DFT results

GGA-PBEsol run on HgCd4S3Se2 [Imm2] finished: unit-cell volume = 525.6 Å³, number of atoms in the cell = 20
r²SCAN run on PtGaSi [R-3m, #166] finished: unit cell volume (hexagonal axes, 18 atoms) = 298.8 Å³
GGA-PBEsol run on In3B4P4As3 [R3m, #160] finished: unit cell volume (hexagonal axes) = 707.4 Å³, number of atoms in the cell = 42
GGA-PBE run on BaAc2Si2O8 [R-3m] finished: cell volume V (hexagonal axes) = 556.1 Å³, number of atoms in the cell = 39
r²SCAN+D3(BJ) run on WVS3Se [P3m1, #156] finished: unit cell volume (Z = 1) = 109.6 Å³
HSE run on PbTaSe2 [P-6m2, #187] finished: volume of the unit cell = 97.00 Å³, number of atoms in the cell = 4
HSE run on InAl3As2P2 [P3m1, #156] finished: unit-cell volume = 183.7 Å³, number of formula units Z = 1
r²SCANh run on NaAgGa2O4 [I-4] finished: unit cell volume (Z = 2) = 211.0 Å³
BEEF-vdW run on Zr2Ge [I4/mcm, #140] finished: unit-cell volume (12 atoms) = 242.3 Å³, volume per atom = 20.19 Å³
MACE-MPA-0 (machine-learned potential) run on Cs2PbI4 [C2/m, #12] finished: unit cell volume = 712.5 Å³, number of atoms in the cell = 14
GGA-PBEsol run on NbCr2InB4 [Pmmm] finished: conventional cell volume = 80.67 Å³, number of formula units Z = 1, volume per atom = 10.08 Å³
r²SCAN run on ScPd [Pm-3m] finished: volume of the unit cell = 35.74 Å³, number of atoms in the cell = 2, volume per atom = 17.87 Å³
r²SCAN run on YIn3O3 [P3, #143] finished: conventional cell volume = 1383 Å³, number of atoms in the cell = 77, volume per atom = 17.96 Å³
SevenNet-l3i5 (machine-learned potential) run on Rh3Co4Ni [Pm, #6] finished: unit cell volume (Z = 1) = 97.86 Å³, volume per atom = 12.23 Å³
TM run on cobalt distannide [I4/mcm, #140] finished: unit-cell volume (Z = 4) = 211.3 Å³
GGA-PBE run on HfZrW3Ti3Si8 [Pmm2, #25] finished: conventional cell volume = 251.5 Å³, number of atoms in the cell = 16, volume per atom = 15.72 Å³